First-principles data

| Formula | Symmetry | Theory | Remark | Result |
|---|---|---|---|---|
| Nb<sub>3</sub>N<sub>4</sub> | Amm2, orthorhombic | PBEsol | - | volume of the conventional unit cell 143.8 Å³; number of atoms in the cell 14 |
| SrIrIn2 | Cmcm | r2SCAN | - | volume of the conventional unit cell 387.8 Å³; number of formula units Z 4 |
| La<sub>3</sub>B<sub>2</sub>N<sub>4</sub> | Immm, orthorhombic | r2SCAN | - | volume of the conventional unit cell (Z = 2) 256.3 Å³ |
| Cd<sub>2</sub>SnSe<sub>3</sub> | P-3m1, trigonal | PBEsol | - | volume of the conventional unit cell (6 atoms) 144.4 Å³ |
| CuSe2Br | P21/c | r²SCAN+rVV10 | - | volume of the conventional unit cell (Z = 4) 400.2 Å³ |
| ordered Pb<sub>2</sub>Mo<sub>0.5</sub>W<sub>0.5</sub>O<sub>5</sub> | Cm, monoclinic | PBE | - | volume of the conventional unit cell (32 atoms) 598.4 Å³; volume per atom 18.70 Å³ |
| Ba2SSe | R3m | HSE06 | - | volume of the conventional unit cell (hexagonal axes) 414.0 Å³; number of formula units Z 3; volume per atom 34.50 Å³ |
| BaNbAg<sub>2</sub>Sb<sub>4</sub> | P4mm, tetragonal | LDA | - | volume of the conventional unit cell 193.3 Å³; number of formula units Z 1 |
| Ga<sub>4</sub>Se<sub>5</sub>S | Cm, monoclinic | rVV10 | - | volume of the conventional unit cell 478.6 Å³; number of formula units Z 2 |
| Ga<sub>5</sub>AlP<sub>3</sub>As<sub>3</sub> | P3m1, trigonal | PET-MAD-S 1.6 (machine-learned potential) | - | volume of the conventional unit cell (Z = 1) 258.3 Å³; volume per atom 21.53 Å³ |
| eta-AuSn4 | Ccce | r2SCAN | - | volume of the conventional unit cell (Z = 4) 508.0 Å³; volume per atom 25.40 Å³ |
| WS<sub>2</sub> | P-3m1, trigonal | PBE+D3(BJ) | - | volume of the conventional unit cell (Z = 1) 51.71 Å³ |
| ordered Cd<sub>0.2</sub>Hg<sub>0.8</sub>Te | I-4m2, tetragonal | LAK | - | volume of the conventional unit cell (20 atoms) 758.3 Å³ |
| SnSc<sub>2</sub>Se<sub>4</sub> | I-4m2, tetragonal | r2SCAN | - | volume of the conventional unit cell 355.1 Å³; number of formula units Z 2 |
| RhZn | Pm-3m | PET-OMAD-S (machine-learned potential) | - | volume of the conventional unit cell 26.22 Å³; number of atoms in the cell 2 |
| CsLu<sub>7</sub>S<sub>11</sub> | Cmce, orthorhombic | r²SCAN+rVV10 | - | volume of the conventional unit cell (152 atoms) 3768 Å³ |
| BaPd<sub>2</sub>P | Cmmm, orthorhombic | r2SCAN | - | volume of the conventional unit cell 340.8 Å³; number of atoms in the cell 16 |
| CdCu<sub>2</sub>O<sub>3</sub> | Pmmn, orthorhombic | LDA | - | volume of the conventional unit cell (12 atoms) 137.9 Å³; volume per atom 11.49 Å³ |
| MgZn<sub>2</sub>O<sub>3</sub> | P-3m1, trigonal | PBEsol | - | volume of the conventional unit cell (Z = 1) 57.68 Å³; volume per atom 9.614 Å³ |
| PtPb<sub>4</sub> | P4/nbm, tetragonal | EAM (force field) | doubtful: it relaxed to a cell whose proportions differ from the given one's by over 8% | volume of the conventional unit cell 291.5 Å³; number of atoms in the cell 10 |
| CsInSe | Cmcm, orthorhombic | PET-MAD-S 1.6 (machine-learned potential) | - | volume of the conventional unit cell 437.4 Å³; number of formula units Z 4; volume per atom 36.45 Å³ |
| Rb<sub>2</sub>CuNiCl<sub>6</sub> | P-3m1, trigonal | r2SCAN | - | volume of the conventional unit cell 247.7 Å³; number of atoms in the cell 10; volume per atom 24.77 Å³ |
| SrZnH4 | P4/mmm | MACE-MPA-0 (machine-learned potential) | - | volume of the conventional unit cell 69.67 Å³; number of formula units Z 1 |
| ordered Mg<sub>0.2</sub>Cd<sub>0.2</sub>Zn<sub>0.6</sub>Te | R3m, rhombohedral | PBEsol | - | volume of the conventional unit cell (hexagonal axes) 906.6 Å³; number of atoms in the cell 30; volume per atom 30.22 Å³ |
| Zn<sub>3</sub>SeTe<sub>2</sub> | I-4m2, tetragonal | Stillinger-Weber (force field) | - | volume of the conventional unit cell 318.0 Å³; number of atoms in the cell 12 |
| Mg<sub>4</sub>ZrGeO<sub>8</sub> | C2/m, monoclinic | PBEsol | - | volume of the conventional unit cell (Z = 2) 311.4 Å³ |
| K<sub>2</sub>VO<sub>2</sub>F<sub>3</sub> | Pnma, orthorhombic | r2SCAN | - | volume of the conventional unit cell 466.9 Å³; number of atoms in the cell 32 |
| BeWO<sub>4</sub> | F-43m, cubic | r2SCAN | - | volume of the conventional unit cell 480.6 Å³; number of formula units Z 4 |
| NiZnAl<sub>4</sub> | I4<sub>1</sub>/amd, tetragonal | SevenNet-0 (machine-learned potential) | - | volume of the conventional unit cell 400.1 Å³; number of formula units Z 4 |
| ordered K<sub>0.5</sub>Li<sub>0.5</sub>Ge<sub>2</sub>SiP<sub>3</sub> | Pm, monoclinic | r2SCAN | - | volume of the conventional unit cell (14 atoms) 322.8 Å³ |
| BaPt2Ge | P63/mmc | SevenNet-l3i5 (machine-learned potential) | - | volume of the conventional unit cell (Z = 2) 195.8 Å³ |
| LaAg<sub>2</sub>Zn | R-3m, rhombohedral | PBEsol | - | volume of the conventional unit cell (hexagonal axes) 261.5 Å³; number of atoms in the cell 12 |